Calculated properties

r2SCAN+rVV10 gives CsTlY2S4 (P-6m2, #187) (600 K) a median v_g of heat-carrying phonons along the κ_max direction of 1.7 km s⁻¹ and a median relaxation time of heat-carrying phonons along the highest-κ direction of 2.0 ps.

r2SCAN+U gives LaMn3Ga4O12 (Im-3, #204) (600 K) a κ-weighted median phonon speed of 3.8 km s⁻¹.

DFT (r2SCAN) predicts that Ag2Sc2ZrS6 (P-31m) (at 300 K) has a median v_g of heat-carrying phonons along the κ_max direction of 1.8 km s⁻¹ and a median relaxation time of heat-carrying phonons along the highest-κ direction of 0.87 ps.

r2SCAN+U gives ZnCrP2O7 (P-1) (at 300 K) a median group velocity of heat-carrying phonons along the direction of lowest thermal conductivity of 1.7 km s⁻¹ and a median lifetime of the phonons responsible for heat conduction along the hardest heat-flow direction of 2.5 ps.

r2SCAN+rVV10 predicts that PdGeSe3 (C2/m, #12) (600 K) has a median group velocity of heat-carrying phonons along the direction of lowest thermal conductivity of 0.82 km s⁻¹ and a median lifetime of the phonons responsible for heat conduction along the hardest heat-flow direction of 13 ps.

DFT (r2SCAN) gives Zn3GaRhO6 (R3m, #160) (600 K) a median v_g of heat-carrying phonons along the κ_max direction of 2.5 km s⁻¹ and a median relaxation time of heat-carrying phonons along the highest-κ direction of 8.1 ps.

r2SCAN+rVV10 gives KDyS2 (R-3m, #166) (300 K) a median group velocity of heat-carrying phonons along the direction of lowest thermal conductivity of 1.7 km s⁻¹ and a median lifetime of the phonons responsible for heat conduction along the hardest heat-flow direction of 32 ps.

r2SCAN+rVV10 gives Rb2SnAs2 (Ibam, #72) (300 K) a median v_g of heat-carrying phonons along the κ_max direction of 1.8 km s⁻¹ and a median relaxation time of heat-carrying phonons along the highest-κ direction of 3.3 ps.

DFT (r2SCAN) predicts that scandium tellurite (Sc2(TeO3)3) (P63/m, #176) (300 K) has a median group velocity of heat-carrying phonons along the direction of lowest thermal conductivity of 1.1 km s⁻¹ and a median lifetime of the phonons responsible for heat conduction along the hardest heat-flow direction of 17 ps.

DFT (r2SCAN) predicts that AuSiAs (C2) (at 300 K) has a median v_g of heat-carrying phonons along the κ_max direction of 1.7 km s⁻¹ and a median relaxation time of heat-carrying phonons along the highest-κ direction of 73 ps.

DFT (r2SCAN) gives CuCrHfS4 (Cm, #8) (300 K) a median v_g of heat-carrying phonons along the κ_max direction of 2.0 km s⁻¹ and a median relaxation time of heat-carrying phonons along the highest-κ direction of 19 ps.

DFT (r2SCAN) predicts that CaAs2O6 (P63/mcm, #193) (600 K) has a median group velocity of heat-carrying phonons along the direction of lowest thermal conductivity of 2.6 km s⁻¹ and a median lifetime of the phonons responsible for heat conduction along the hardest heat-flow direction of 6.3 ps.

DFT (r2SCAN) predicts that Gd2S3-type yttria (300 K) has a median group velocity of heat-carrying phonons along the direction of lowest thermal conductivity of 1.9 km s⁻¹ and a median lifetime of the phonons responsible for heat conduction along the hardest heat-flow direction of 2.7 ps.

r2SCAN+rVV10 predicts that SnO (Pmn21) (at 300 K) has a median group velocity of heat-carrying phonons along the direction of lowest thermal conductivity of 1.1 km s⁻¹ and a median lifetime of the phonons responsible for heat conduction along the hardest heat-flow direction of 81 ps.

r2SCAN+rVV10 predicts that Ba2InGaS5 (Cmc21, #36) (300 K) has a median group velocity of heat-carrying phonons along the direction of lowest thermal conductivity of 2.0 km s⁻¹ and a median lifetime of the phonons responsible for heat conduction along the hardest heat-flow direction of 15 ps.

DFT (r2SCAN) predicts that Ca2BN2F (Pnma, #62) (300 K) has a median group velocity of heat-carrying phonons along the direction of lowest thermal conductivity of 2.1 km s⁻¹ and a median lifetime of the phonons responsible for heat conduction along the hardest heat-flow direction of 4.8 ps.